First-principles data

ordered LaAs0.25P0.75(110) surface (Cmmm, No. 65), a half layer of AsP termination above 2 La / r2SCAN+rVV10 / surface energy σ 1.66 J m-2
BaTa2O6(10-11) surface (P-31m, No. 162) / r²SCAN / surface energy σ 0.70 J m-2
GaAlN2 (Pna21), (210) surface / r2SCAN+rVV10 / surface energy σ 2.42 J m-2
ordered ScMg0.5Hg0.5(111) surface (Fm-3m, No. 225) / r2SCAN+rVV10 (remark: perhaps lowered by a distortion) / surface energy σ 1.41 J m-2
Ti3In(100) surface (I4/mmm, No. 139), 4.0 Å thick layer / GGA-PBEsol / surface energy σ 1.75 J m-2
Au7CuAl2 (I4/mmm), (100) surface, 8.3 Å film / SG4 (remark: doubtful: it includes the strain energy of another functional's geometry) / surface energy σ 1.06 J m-2
SrSc2O4 (Pnma), (001) surface / r²SCAN / surface energy σ 1.22 J m-2
MgCdHgTe3(010) surface (Cm, No. 8), 6.9 Å thick layer / GGA-PBEsol / surface energy σ 0.28 J m-2
orthorhombic IrSi(010) surface / r²SCAN / surface energy σ 2.04 J m-2
IrPt(100) surface (P4/nmm, No. 129), 9.6 Å thick layer / SevenNet-0 (machine-learned potential) / surface energy σ 2.22 J m-2
Tl5Pb(100) surface (Cmmm, No. 65) / r²SCAN / surface energy σ 0.36 J m-2
YTi3TaN5 (Pmmn), (103) surface / GGA-PBEsol / surface energy σ 1.49 J m-2
TbIr4B4 (P42/n), (001) surface, ending in Ir2B2 over Tb / r²SCAN / surface energy σ 2.23 J m-2
MgPd4Pt35(101) surface (I4/m, No. 87) / r²SCAN / surface energy σ 2.05 J m-2
ordered Ga0.2Al0.8Sb(110) surface (Imm2, No. 44) / r²SCAN / surface energy σ 0.76 J m-2
MoRh2(001) surface (Pnma, No. 62), 4.1 Å thick layer / r²SCAN / surface energy σ 2.84 J m-2
Ca7Sc16TiSe32 (C2/m), (10-1) surface / r²SCAN / surface energy σ 0.69 J m-2
Fe4ZnGa(110) surface (C2/m, No. 12), 10.5 Å thick layer / GGA-PBEsol / surface energy σ 2.73 J m-2
BaLaPd4GeSi3(001) surface (P4/nmm, No. 129) / r²SCAN / surface energy σ 0.80 J m-2
ordered Ga0.25Al0.75As(11-26) surface (R3m, No. 160) / r²SCAN / surface energy σ 0.99 J m-2
SbAs3O6 (Pc), (105) surface / r²SCAN (remark: may be polar) / surface energy σ 0.34 J m-2
alpha-SrAl2O4(010) surface / r²SCAN / surface energy σ 1.48 J m-2
chalcopyrite MgSiAs2(116) surface (I-42d, No. 122) / r2SCAN+rVV10 / surface energy σ 0.97 J m-2
LuNiAl2 (Cmcm), (001) surface, 13.5 Å film / MACE-MPA-0 (machine-learned potential) / surface energy σ 1.69 J m-2
PdO2(010) surface (Pnnm, No. 58) / r2SCAN+rVV10 / surface energy σ 1.88 J m-2
K2Li2HfSe4(010) surface (C2/m, No. 12), 6.0 Å thick layer / r²SCAN / surface energy σ 0.57 J m-2
Sr4O3F2(010) surface (C2/m, No. 12), 5.4 Å thick layer / r²SCAN / surface energy σ 1.13 J m-2
WBSe3(11-20) surface (R3m, No. 160) / r2SCAN+rVV10 / surface energy σ 1.50 J m-2
ErMg2 (P63/mmc), (10-10) surface, ending in Er2Mg over 2 Mg / r²SCAN / surface energy σ 0.99 J m-2
Sr3Ru2O7(010) surface (Ccce, No. 68), O termination above Sr / r²SCAN / surface energy σ 0.70 J m-2
Y3RhPd2InSn2(010) surface (Amm2, No. 38), 19.9 Å thick layer / GGA-PBEsol / surface energy σ 1.43 J m-2
D022-TiGa3(101) surface (I4/mmm, No. 139) / r²SCAN / surface energy σ 1.39 J m-2